crystal & symmetry & theory & remark & undoped Seebeck coefficient (300 K) [μV/K] & undoped Seebeck coefficient (600 K) [μV/K] & undoped Seebeck coefficient (900 K) [μV/K] \\
\hline
tr6-CaGe$_{2}$ & - & r²SCAN + SOC & The undoped crystal's own electrons and holes change the coefficient by 10 μV/K or more up to 10²⁰ per cm³ at 300 K, up to 10²⁰ at 600 K and up to 10²⁰ at 900 K, and the second set's often at heavier doping and lower temperature too. Those values, of which some even have their sign reversed, hang on the overlap, and on giving electrons and holes the same relaxation time. r2SCAN can close a real gap. HSE06 gives these bands no gap & -45 & -65 & -75 \\
Ag$_{3}$AsO$_{4}$ & No. 218 & r²SCAN + SOC & The undoped crystal's own electrons and holes change the coefficient by 10 μV/K or more up to 10²⁰ per cm³ at 300 K, up to 10²⁰ at 600 K and up to 10²¹ at 900 K, and the second set's often at heavier doping and lower temperature too. Those values, of which some even have their sign reversed, hang on the gap, and on giving electrons and holes the same relaxation time. r2SCAN usually makes a gap too narrow. HSE06 gives these bands a gap of 1.23 eV & -94 & -82 & -88 \\